DFT results

| formula | symmetry | functional | calculated band-gap energy [eV] |
|---|---|---|---|
| Y6Pd2C | C2/m | HSE06 hybrid DFT | 0.0 |